DFT results

crystal  symmetry  functional  result
ordered SrMn2Si1.5Ge0.5  #38  PET-OMat-S (machine-learned potential)  unit-cell volume (20 atoms) 358.2 Å³; volume per atom 17.91 Å³
TlBa2TaO6  #225  DFT (r2SCAN)  cell volume 599.2 Å³; number of formula units Z 4; volume per atom 14.98 Å³
Zn4HfN4  #15  DFT (r2SCAN)  cell volume (72 atoms) 936.0 Å³
Dy2O2S  #164  MACE-MPA-0 (machine-learned potential)  cell volume (5 atoms) 82.79 Å³
TaNbRu4Pt2  #139  DFT (r2SCAN)  unit cell volume 236.1 Å³; number of formula units Z 2; volume per atom 14.76 Å³
In2B3N5  #44  DFT-PBEsol  unit cell volume (Z = 2) 178.1 Å³; volume per atom 8.904 Å³
Hf7Si  #139  LAK  unit-cell volume (Z = 2) 349.4 Å³
MoSe4  P21  r2SCAN+rVV10  unit-cell volume 1005 Å³; number of atoms in the cell 40